{"compound": "triclinic ordered Cs0.5Li0.5BeCl3", "space_group": "P1, No. 1", "system": "gap: G0W0, wavelength: 157, thickness: 500", "method": "r2SCAN+rVV10 with independent particles and G0W0's gap", "polarization-dependent absorption edge shift [eV]": 0.12, "optical absorption coefficient α at 157 nm [per μm]": 0.00, "ion-clamped dielectric constant within the independent-particle approximation (IPA)": 2.55, "Abbe value": 77.9}
{"compound": "orthorhombic ordered Ge0.875Si0.125AsSe", "space_group": "Fdd2, No. 43", "system": "gap: HSE06, wavelength: 589, thickness: 500", "method": "r2SCAN+rVV10 with independent particles and HSE06's gap", "polarization-dependent absorption edge shift [eV]": 0.01, "optical absorption coefficient α at 589 nm [per μm]": 0.00, "theoretical maximum solar cell efficiency for a film 500 nm thick [%]": 12.9, "ion-clamped dielectric constant within the independent-particle approximation (IPA)": 8.80}
{"compound": "Na3Nb3O6(BO3)2", "space_group": "Cc", "system": "gap: G0W0, wavelength: 589, thickness: 500", "method": "r2SCAN with independent particles and G0W0's gap", "polarization-dependent absorption edge shift [eV]": 0.12, "optical absorption coefficient α at 589 nm [per μm]": 0.00, "ion-clamped dielectric constant within the independent-particle approximation (IPA)": 3.71, "Abbe value": 31.6}
{"compound": "monoclinic ordered HfGeTe2.5Se0.5", "space_group": "Cm, No. 8", "system": "gap: G0W0, wavelength: 1064, thickness: 500", "method": "r2SCAN+rVV10 with independent particles and G0W0's gap", "polarization-dependent absorption edge shift [eV]": 0.39, "theoretical maximum solar cell efficiency for a film 500 nm thick [%]": 17.8, "ion-clamped dielectric constant within the independent-particle approximation (IPA)": 12.93}
{"compound": "NaCuSe", "space_group": "P63/mmc", "system": "gap: HSE06, wavelength: 808, thickness: 500", "method": "r2SCAN with independent particles and HSE06's gap", "polarization-dependent absorption edge shift [eV]": 2.69, "optical absorption coefficient α at 808 nm [per μm]": 5.37, "theoretical maximum solar cell efficiency for a film 500 nm thick [%]": 33.0, "ion-clamped dielectric constant within the independent-particle approximation (IPA)": 6.70}